Simulation summary

Calculations on BaTeCl6 (C2/m) with HSE06 yield a computed least direct gap of 2.80 eV, a computed band gap with spin-orbit coupling of 2.41 eV and a computed least direct gap with spin-orbit coupling of 2.41 eV.
With r2SCAN+rVV10, we obtain for Cu29S4 (P4mm) a volume of 13 Å³/atom.
With HSE06, we obtain for FeNi7B4 (Cmm2) a density of states within about 0.4 eV of the Fermi level of 0.238 states/eV per atom, a spin polarisation near the Fermi level of -11.48 % and a largest spin moment on one atom of 3.031 μB.
Calculations on NaV5Br12 (P1) with r2SCAN+U+rVV10 shifted to the HSE06 gap yield a computed onset above band gap of 0.06 eV, an onset of direct absorption at 10 per μm of 1.55 eV, a direct absorption at 589 nm of 0.00 per μm and an efficiency of an ideal solar cell 0.5 μm thick by direct absorption of 16.2 %.
Calculations on YCd2SbO6 (R3) with HISS yield a lowest optical phonon at the zone centre (negative if imaginary) of 92.02 cm⁻¹.
With r2SCAN, we obtain for LaCo2Ni (R3m) a shear modulus of 18.9 GPa, a Young's modulus of 52.8 GPa, a Poisson ratio of 0.40, a density of 7.43 g/cm³, a hydrostatic bulk modulus of 86.5 GPa and a universal anisotropy index of 58.
Calculations on ZrTaPt4 (C2/m) with r2SCAN yield an elastic constant (C44) of 121 GPa, an elastic constant (C55) of 86.8 GPa, an elastic constant (C66) of 94.6 GPa, an elastic constant (C15) of 16.6 GPa, an elastic constant (C25) of -19.5 GPa and an elastic constant (C35) of 13.9 GPa.
Calculations on KNa(OH)2 (I4/mcm) with r2SCAN shifted to the HSE06 gap yield a refractive index at 589 nm (across c) of 1.53 and a refractive index at 589 nm (along c) of 1.51.
Calculations on CdBe4Te5 (I-4) with r2SCAN yield an energy of formation of -0.5 eV/atom.
With r2SCAN, we obtain for ScRhIrAl (F-43m) (remark: metallic, and in good metals electrons carry most of the heat) a bulk over shear modulus of 1.85, a longitudinal sound speed of 5.73 km/s, a transverse sound speed of 3.21 km/s, a mean sound speed of 3.58 km/s, a Debye temperature of 433 K and a minimum lattice thermal conductivity of 1.1 W/(m K).
Calculations on MnCo5Ga2 (I4/mmm) with r2SCAN yield a colour CIELAB (L*) of 79, a colour CIELAB (a*) of 0.00, a colour CIELAB (b*) of 7 and a colour CIELAB (C*) of 7.
With PET-OMat-S (machine-learned potential), we obtain for NbCu4 (I4/m) an elastic constant C11 of 189.3 GPa, an elastic constant C12 of 129.1 GPa, an elastic constant C13 of 121.3 GPa, an elastic constant C33 of 194.3 GPa and an elastic constant C44 of 34.70 GPa.